Computed values

## Ca<sub>3</sub>CuSi<sub>3</sub> in C2/m, no. 12
r2SCAN results
remark: metallic, and in good metals electrons carry most of the heat
Pugh's ratio B/G: 1.29
longitudinal wave velocity: 6.23 km/s
transverse sound velocity: 3.85 km/s
average speed of sound: 4.24 km/s
θ<sub>D</sub>: 455 K
glass limit of κ<sub>lat</sub>: 1.0 W m-1 K-1

## amorphous GeAsTeSe (atomic ratio Ge:As:Te:Se = 17:31:23:29)
r2SCAN+rVV10 results
remark: a learned potential made the glass
ε<sub>∞</sub>: 10.8
static relative permittivity: 15.7

## Sr<sub>2</sub>SF<sub>2</sub> in P-3m1, no. 164
r2SCAN results
energy above the convex hull: 27 meV/atom
cohesive energy (E<sub>coh</sub>): 5.16 eV per atom
density ρ: 3.94 g/cc

## Rh6CuGa5 in Cmmm
r2SCAN results
Bader volume averaged over Rh sites: 16.0 Å³
Bader volume averaged over Cu sites: 10.6 Å³
Bader volume averaged over Ga sites: 10.7 Å³

## amorphous Ta–Al–Zr–O (22.5 at.% Ta, 4.9 at.% Al, 3 at.% Zr and 69.6 at.% O)
r2SCAN+rVV10 results
remark: a learned potential made the glass
ε<sub>∞</sub>: 4.10
static relative permittivity: 19.0

## 3R-TaS2 in R3m
r2SCAN+rVV10 results
energy above the convex hull: 0.0 meV/atom
density ρ: 6.91 g/cc
DFT+SOC formation energy: -1.208 eV per atom
cohesive energy with SOC: 5.88 eV per atom
lab value: TaS2 (phase not stated): density 6.86 g/cm³, formation enthalpy -84.6 kcal/mol (298 K), cohesive energy 5.87 eV per atom

## V<sub>2</sub>FePt in P4/mmm, no. 123
r2SCAN results
vanadium site moment: 1.50 μB
iron site moment: -2.64 μB
platinum site moment: 0.08 μB

## tetragonal Y<sub>2</sub>Ge<sub>2</sub>O<sub>7</sub>
r2SCAN shifted to the HSE06 gap results
n<sub>o</sub>(589 nm): 1.84
n (E ∥ c, λ = 589 nm): 1.82
lab value: refractive index 1.84

## Ba<sub>3</sub>Nb<sub>16</sub>O<sub>23</sub> in Cmmm, no. 65
r2SCAN results
magnetic moment: 0.0 μB per atom

## SmCdTl in P6<sub>3</sub>/mmc, no. 194
r2SCAN results
ρλ along the worst axis: 30.2 ×10⁻¹⁶ Ω m²

## Cs<sub>2</sub>GeS<sub>4</sub> in C2/m, no. 12
r2SCAN+rVV10 results
Bader volume averaged over Cs sites: 38.2 Å³
Bader volume averaged over Ge sites: 13.3 Å³
Bader volume averaged over S sites: 32.5 Å³

## amorphous Ge29As22Sb19Te30
r2SCAN+rVV10 results
remark: a learned potential made the glass
harmonic phonon specific heat at 100 K: 0.189 J/(g K)
harmonic phonon specific heat at 150 K: 0.219 J/(g K)
harmonic phonon specific heat at 200 K: 0.232 J/(g K)
harmonic phonon specific heat at 250 K: 0.239 J/(g K)
harmonic phonon specific heat at 300 K: 0.243 J/(g K)
harmonic phonon specific heat at 400 K: 0.247 J/(g K)